HSE06 run on orthorhombic Sr2Si (Pnma), (101) slab, terminated by Sr over SrSi, from the bulk band edges finished: VBM depth below vacuum = 2.56 eV
r2SCAN+rVV10 run on C28H22Cl4N2Pt (P-1) finished: formation energy from the elements = -0.03 eV atom⁻¹
HSE06 + spin-orbit coupling run on Cd0.5625Zn0.4375Se/Mg0.6875Cd0.3125S heterojunction (substrate: Zn0.625Cd0.375Se(001)) finished: CBO (second layer − the first layer) = 0.692 eV, VBO (first layer − the second layer) = 1.07 eV, calculated Eg(first layer) = 1.67 eV, calculated Eg(second layer) = 3.43 eV
r2SCAN run on Fe5Al8 (I-43m) finished: modulus of elasticity in shear = 55.2 GPa, Young's modulus E = 146 GPa, Poisson ratio = 0.32, ρ_calc = 4.81 g/cm3, B = 133 GPa, universal anisotropy index A^U = 0.35